Computed values

| Formula | Space group | System | Functional | Result |
|---|---|---|---|---|
| V4BC2 | Cmcm, no. 63 | - | DFT (r2SCAN) | E_form -0.65 eV atom⁻¹ |
| SrPd3Sn2 | P6/mmm, no. 191 | - | DFT (r2SCAN) | zz component of the Sr electric-field-gradient tensor in its principal axis system 4.07 ×10²¹ V/m²; quadrupole asymmetry parameter for strontium 0.00; Sr quadrupolar coupling constant CQ (absolute value) 30.0 MHz; frequency of the uppermost Sr NQR line 5.01 MHz; zz component of the Pd electric-field-gradient tensor in its principal axis system -2.37 ×10²¹ V/m²; quadrupole asymmetry parameter for palladium 0.32 |
| Ir4Cu3 | R3, no. 146 | external pressure of 5 GPa | DFT (r2SCAN) | frequency of the lowest Γ-point optical mode (negative values denote imaginary frequencies) 103.6 cm-1 |
| Ru4Al3B2 | P4/mmm, no. 123 | - | HSE06+SOC | electrical conductivity per relaxation time σ/τ of the undoped material at 300 K 220 ×10¹⁸ per Ω m s; electrical conductivity per relaxation time σ/τ of the undoped material at 600 K 220 ×10¹⁸ per Ω m s; electrical conductivity per relaxation time σ/τ of the undoped material at 900 K 220 ×10¹⁸ per Ω m s |